DFT results

With r²SCAN, we obtain for Sc2SiAs [Cmcm] an intensity reflection coefficient at 450 nm of 43 %, an intensity reflection coefficient at 550 nm of 44 %, an intensity reflection coefficient at 633 nm of 40 % and an intensity reflection coefficient at 650 nm of 39 %.
Calculations on IrNbSi2 [Pmc2_1, no. 26] with r²SCAN yield a resistivity ρ at 300 K of 76.6 micro-ohm cm.
With PBEsol, we obtain for Sn4NiPd [P4/mmm, no. 123] a cell volume per atom of 21.1 A^3/atom.
With Meep, on r2SCAN, we obtain for Pt4TaHf [Amm2, no. 38] a WGP extinction ratio at 365 nm of 51.8 dB and a transmittance of the wire-grid polariser at a wavelength of 365 nm of 56 %.
With r2SCAN+rVV10, we obtain for C6H4Br2 [P2_1/c, no. 14] an average vibrational frequency of the carbon atoms of 827 cm-1, an average vibrational frequency of the hydrogen atoms of 1650 cm-1 and an average vibrational frequency of the bromine atoms of 115 cm-1.
With r2SCAN+U, we obtain for BaZnFe6O11 [R-3m] a net magnetization of 0.53 μB/atom. In experiments on it, the saturation moment per atom is 0.484 μB (Y-type hexaferrite).
Calculations on Nb2CaO6 [C2/m, no. 12] (on the lattice of CaV2O6) with PBEsol yield a mean NN distance of 1.869 Å and a ⟨d⟩ from the Nb site to its 5 NNs of 1.929 Å.
With r2SCAN+rVV10, we obtain for ordered MnSe1.5S0.5 [Pm, no. 6] (at 300 K) (remark: metallic, and in good metals electrons carry most of the heat; the lattice part leaves out scattering by electrons, so may be too high) an a-axis phonon thermal conductivity κph of 20 W/(m K), a κ_lat (b axis) of 24 W/(m K) and a lattice thermal conductivity κl in the c direction of 1.8 W/(m K).
With r2SCAN+U, we obtain for Mo2Gd2O7 [I4_1/a, no. 88] a principal EFG component Vzz at the Gd site of -21.6 ×10²¹ V/m², an EFG asymmetry (Gd) of 0.62, a Gd quadrupolar coupling magnitude of 664 MHz, a highest zero-field quadrupole resonance frequency of the Gd nuclei of 353 MHz, a principal EFG component Vzz at the Mo site of 11.4 ×10²¹ V/m² and an EFG asymmetry (Mo) of 0.62.
With r²SCAN, we obtain for Sr4GeN4 [P2_1/c, no. 14] (at 300 K) a 3rd-order/2nd-order force ratio in percent for thermal displacements with classical statistics of 17, a percent 4-phonon contribution to τ⁻¹ of heat-carrying phonons of 7 and a coherences' conductivity κC as a percentage of total lattice thermal conductivity of 21.
With r2SCAN+rVV10, we obtain for P6422 TaSi2(10-10) on Ibam Ba2ZnAs2(010) a closest atomic contact across the interface of 2.69 Å and an interface dipole potential of 1.88 eV.
Calculations on Sr2Ag2NiO2Se2 [I4/mmm] with r²SCAN yield a valence-band hole effective mass within the ab plane of 0.63 m0.
Calculations on the (11-20) Sr3Ba3As2P4 surface [P-62m, no. 189] (half a plane of Sr termination above 2 Ba, from the bulk band edges) with r2SCAN+rVV10 yield a surface EA of 1.98 eV.
With r²SCAN, we obtain for RuSc3 [Cmcm, no. 63] a formation energy of -0.36 eV atom⁻¹.
Calculations on the (0001) In2EuP2 surface [P6_3/mmc, no. 194] (In termination above P) with r2SCAN+rVV10 yield a Eu magnetic moment (topmost sites, within atomic spheres) of 6.77 μB.
With HSE06, we obtain for NiNbSe2 [P2_1/c, no. 14] a calculated electronic band gap of 0.00 eV.
With r²SCAN, we obtain for ordered Hf0.25Ti0.75Mn2 [P3m1, no. 156] an elastic shear modulus of 91.9 GPa, an E of 204 GPa, a negative ratio of transverse to axial strain of 0.11, a mass per unit volume of 7.20 g/cm^3, a hydrostatic bulk modulus of 87.7 GPa and a universal anisotropy index A^U of 0.02.
With HSE06, we obtain for Sr3Ba3P3ICl2 [Cm, no. 8] a cell volume per atom of 34.7 A^3/atom.
Calculations on Ga2SiTe [I-42d, no. 122] (temperature: 600, bands: hse06, carriers: holes, doping: 19) with phonons at Γ and the response to a field (r2SCAN+rVV10) yield a total (electronic + ionic) dielectric constant passed to AMSET of 14.5 and an effective energy of the polar optical phonons of 24 meV.
Calculations on Chevrel-phase Mo6PrS8 with r²SCAN yield an elastic shear modulus of 48.1 GPa, an E of 123 GPa, a negative ratio of transverse to axial strain of 0.28, a mass per unit volume of 5.77 g/cm^3, a hydrostatic bulk modulus of 87.0 GPa and a universal anisotropy index A^U of 0.71.
With r²SCAN, we obtain for the (1 2 1) Sn4Ag4Er3 surface [Immm, no. 71] (remark: on (121), with the saddle 0.07 eV below the gas) a DFT-r2SCAN reaction barrier for NH3 dissociation starting from the free molecule and clean surface of 0.00 eV.
Calculations on the (111) surface of spinel ZnCr2S4 [Fd-3m] with r²SCAN yield a γ_surf of 1.03 J m⁻².
With r²SCAN, we obtain for Ga2Te5 [Cmc2_1, no. 36] (remark: signs depend on the cell's orientation) a d33 coefficient for second-harmonic generation of -315 pm/V, a d31 coefficient for second-harmonic generation of -195 pm/V and a d32 coefficient for second-harmonic generation of -0.72 pm/V.
With r²SCAN, we obtain for Sr6CaZr(BO3)6 [R-3] an optical permittivity ε_opt of 3.06, an ionic contribution to the dielectric constant of 8.85, a n of 1.75, an optical birefringence of 0.026, a below-bandgap Fresnel reflectance of 0.074 and a high-frequency polarizability α∞ of 39.7 Å³ per formula unit.